{"compound": "MgAg₅", "space_group": "C2/m, No. 12", "method": "r²SCAN", "color coordinate L*": 97, "a*": -4, "colour coordinate b*": 12, "CIE 1976 a,b chroma": 13}
{"compound": "YBi2O4I", "space_group": "P4/mmm", "method": "r²SCAN", "oxygen electric field gradient (Vzz) [×10²¹ V/m²]": 6.56, "ηQ(O)": 0.81, "magnitude of the O quadrupole coupling constant [MHz]": 4.06, "highest zero-field quadrupole resonance frequency of the O nuclei [MHz]": 1.11, "iodine electric field gradient (Vzz) [×10²¹ V/m²]": 13.9, "ηQ(I)": 0.00}
{"compound": "Na3As-type Na₃Sb", "system": "at 4 GPa", "method": "HSE", "(V − V0)/V0 [%]": -12.91}
{"compound": "SrCaZnP₂", "space_group": "Cmc2₁, No. 36", "method": "r²SCAN", "rms vibrational amplitude of strontium along a single axis at T = 298 K [angstrom]": 0.099, "rms vibrational amplitude of calcium along a single axis at T = 298 K [angstrom]": 0.108, "rms vibrational amplitude of zinc along a single axis at T = 298 K [angstrom]": 0.113, "rms vibrational amplitude of phosphorus along a single axis at T = 298 K [angstrom]": 0.097}
{"compound": "Ti2VNi3", "space_group": "R-3m", "system": "-2% uniaxial strain along [1-100]", "method": "r²SCAN", "length of lattice vector a [angstrom]": 4.756, "c lattice constant [angstrom]": 11.60, "theoretical density [g/cm3]": 6.991, "mean nearest-neighbour distance [angstrom]": 2.494, "shortest Ni nearest-neighbour distance [angstrom]": 2.372, "longest Ni bond length in the first coordination shell [angstrom]": 2.422}
{"compound": "P1̄ Nb₂Se₉(010)/C2/m AlNbO₄(001) interface", "method": "r2SCAN+rVV10", "work of separation [J/m²]": 0.419, "shortest film–substrate distance [angstrom]": 1.90, "interfacial dipole [eV]": 1.44}
{"compound": "K₅NaF₆", "space_group": "C2/m, No. 12", "method": "r2SCAN+SOC", "spin splitting ΔEVB [meV]": 0.00, "VB spin-splitting coefficient α [eV Å]": 0.00, "conduction band spin-splitting energy [meV]": 0.00, "CB spin-splitting coefficient α [eV Å]": 0.00}
{"compound": "Se-As-Sb glass (37 at.% As and 8 at.% Sb, balance Se)", "method": "a learned potential", "mass per unit volume [g/cm3]": 4.422, "number density [atoms/nm³]": 32.920, "average number of nearest neighbors per atom": 2.482}
{"compound": "Sc₄ZrRh₅", "space_group": "P4/mmm, No. 123", "method": "r²SCAN", "remark": "metallic, and in good metals electrons carry most of the heat", "B/G ratio": 3.50, "vl [km s⁻¹]": 5.11, "sound velocity vT (shear mode) [km s⁻¹]": 2.33, "Debye sound velocity vD [km s⁻¹]": 2.62, "Debye characteristic temperature [K]": 305, "minimum lattice thermal conductivity κ_min [W/m-K]": 0.83}
{"compound": "TbCoSn₂", "space_group": "P1̄, No. 2", "method": "r²SCAN", "5p orbital population per Sn atom (occupied states)": 2.8, "centre of gravity of the occupied Sn 5p states with respect to the Fermi energy [eV]": -3.08}
{"compound": "La₃MgRh", "space_group": "C2/m, No. 12", "method": "r²SCAN", "real part of the dielectric function at 633 nm": -7.2, "ε″(633 nm)": 18}
{"compound": "Ta₆Al₇", "space_group": "R3̄m, No. 166", "method": "r²SCAN", "D(EF) with spin-orbit interaction [per eV per atom]": 0.60, "cohesive energy Ec including the spin-orbit interaction [eV/atom]": 5.71}
{"compound": "Sr₂AuGeSi₂", "space_group": "Fmmm, No. 69", "method": "r²SCAN", "bare conduction-electron plasma energy Ep [eV]": 1.79, "minimum unscreened ħω_p over polarizations [eV]": 1.37, "first (lowest) plasmon energy [eV]": 12.96, "solar-weighted absorptance of an optically thick sample [%]": 57, "VLT (10 nm film) [%]": 26, "hyperbolic spectral bandwidth Δ(ħω) [eV]": 0.00}
{"compound": "Ba₂As₂S₅", "space_group": "Pca2₁, No. 29", "method": "r2SCAN+rVV10 shifted to the HSE06 gap", "long-wavelength index of refraction": 2.56, "ε_inf": 6.54, "refractive index n (λ = 589 nm)": 2.98, "long-wavelength refractive-index anisotropy": 0.074, "double refraction for 589 nm light": 0.370, "lowest photon energy with direct absorption coefficient α_dir ≥ 1 μm⁻¹ [eV]": 2.04}
{"compound": "PbMg4Te3Se2", "space_group": "C2/m", "method": "HSE", "theoretical energy band gap [eV]": 1.61}
{"compound": "CuAl5S8", "space_group": "F-43m", "system": "at 300 K", "method": "r²SCAN", "median free path of the heat carriers [nm]": 93, "v_median of heat-carrying phonons [km s⁻¹]": 3.9, "median lifetime of heat-carrying phonons [ps]": 22}